[PET-OMAD-S (machine-learned potential)] CaPbSn2Te4 (space group P2/m): volume of the conventional unit cell (8 atoms) = 256.4 Å³
[DFT-PBE] tetragonal Ga2Mn6CN (space group #123): volume of the conventional unit cell = 108.9 Å³, number of atoms in the cell = 10
[DFT (r2SCAN)] rhombohedral Ti2MgLi2N4 (space group #166): unit cell volume (hexagonal axes, Z = 3) = 248.4 Å³
[DFT (r2SCAN)] elpasolite Cs2NaScF6 (space group Fm-3m): unit cell volume (40 atoms) = 686.0 Å³
[DFT (r2SCAN)] SrCu2ZnO4 (space group P4/mmm): conventional cell volume = 107.5 Å³, number of atoms in the cell = 8, volume per atom = 13.44 Å³
[DFT-PBEsol] hexagonal HfBe5 (space group #191): volume of the unit cell = 59.88 Å³, number of atoms in the cell = 6
[r2SCAN+D3(BJ)-ATM] Nb8Cu (space group I4/mmm): volume of the unit cell (18 atoms) = 310.1 Å³
[r2SCAN+rVV10] ScAl3Si2O10 (space group Pnn2): conventional cell volume = 361.0 Å³, number of atoms in the cell = 32, volume per atom = 11.28 Å³
[DFT (r2SCAN)] tetragonal IrOsBaB2 (space group #119): unit cell volume = 181.5 Å³, number of formula units Z = 2
[DFT-PBEsol] hexagonal SnNi3: conventional cell volume (Z = 2) = 99.35 Å³
[PET-OMat-S (machine-learned potential)] rhombohedral MgCN2 (space group #166): unit cell volume (hexagonal axes, 12 atoms) = 134.4 Å³
[hybrid DFT (HSE06)] triclinic In2KCsO2 (space group #1): unit cell volume = 157.3 Å³, number of atoms in the cell = 6, volume per atom = 26.22 Å³